Computed values

Compound; Space group; System; Method; Result
trigonal barium zinc oxide BaZnO₂ (10-10); P3₁21; ZnO termination above ZnO, from the bulk band edges; r²SCAN; surface EA 2.5 eV
NpNi2Ge2; I4/mmm; -; r²SCAN; largest magnetic moment from the spin density integrated over an atomic sphere 3.67 μB
IrAsS; Pca21; -; r2SCAN+rVV10; bulk modulus B 189 GPa
tetragonal intermetallic RhSn₂; I4/mcm; 600 K; r²SCAN; "percentage ratio of third-order to harmonic forces under classical thermal sampling 28; percent 4-phonon contribution to τ⁻¹ of heat-carrying phonons 18; 100 × κC/(κP + κC) 15"